Simulation summary

At the HSE06 level, orthorhombic Ba2SnBi2 (Immm) shows a computed band gap of 0.00 eV.